Simulation summary

[DFT (r2SCAN)] monoclinic La2GaAlO6 (#12), T = 600 K: cubic forces at classical thermal displacements percent of harmonic = 18, four phonon percent of heat carrying phonons scattering = 18, tunnelling percent of conductivity = 28
[a dielectric-dependent hybrid with spin–orbit coupling] NaNbO3/AgTaO3 on AgTaO3(001) (remark: this method failed a lab check: barrier for electrons): electron barrier from the first layer into the second = 0.533 eV
[r²SCAN+U] orthorhombic CsCoCl3·2H2O (#54): nearest neighbours (O–H) = 0.98 Å, nearest neighbours (Co–O) = 2.10 Å, nearest neighbours (H–Cl) = 2.16 Å, nearest neighbours (Co–Cl) = 2.46 Å, nearest neighbours (Cs–Cl) = 3.47 Å
[DFT (r2SCAN)] hexagonal MgTa3B8 (#191): states at Fermi level with spin-orbit coupling = 0.24 per eV per atom, cohesive energy with spin-orbit coupling = 6.75 eV/atom